Q: What does r2SCAN give for La4In2O9 (P21/c)?
A: The volume of the conventional unit cell is 1057 Å³ and the number of formula units Z is 4.

Task: estimate the r2SCAN result for monoclinic AuMgCsSe2 (P2/c).
Answer: unit cell volume (10 atoms) 302.3 Å³

Task: estimate the rev-vdW-DF2 result for rhombohedral Cu5Te2 (R-3m).
Answer: unit cell volume (hexagonal axes) 367.1 Å³, number of atoms in the cell 21 and volume per atom 17.48 Å³

Q: What does mBEEF give for tetragonal lithium metaarsenite (LiAsO2) (P4/nmm)?
A: The volume of the unit cell (Z = 2) is 91.30 Å³ and the volume per atom is 11.41 Å³.

Task: estimate the PBEsol result for tetragonal TaSiGe2 (P-4m2).
Answer: unit cell volume 92.52 Å³ and number of formula units Z 1

Q: What does PBEsol give for rhombohedral lithium indium diselenide (LiInSe2) (R-3m)?
A: The volume of the unit cell (hexagonal axes) is 253.3 Å³ and the number of atoms in the cell is 12.

Task: estimate the PET-MAD-S 1.6 (machine-learned potential) result for HfTiAuN (Cmcm).
Answer: unit cell volume (Z = 4) 228.7 Å³ and volume per atom 14.29 Å³

Q: What does r2SCAN give for ZnP2 (Pna21)?
A: The cell volume V is 235.9 Å³ and the number of formula units Z is 4.

Task: estimate the r2SCAN+U result for orthorhombic YMnO5B (Pmmn).
Answer: cell volume V 204.5 Å³ and number of atoms in the cell 16

Task: estimate the revTPSS result for vysotskite (palladium sulfide) (P42/m).
Answer: cell volume V (Z = 8) 275.4 Å³

Q: What does optB86b-vdW give for monoclinic TeSe2 (C2) (remark: doubtful: it relaxed to a cell whose proportions differ from the given one's by over 8%)?
A: The unit cell volume is 164.3 Å³ and the number of atoms in the cell is 6.

Task: estimate the PBEsol result for cubic AgNi2Sb (Fm-3m).
Answer: cell volume V (16 atoms) 227.3 Å³ and volume per atom 14.21 Å³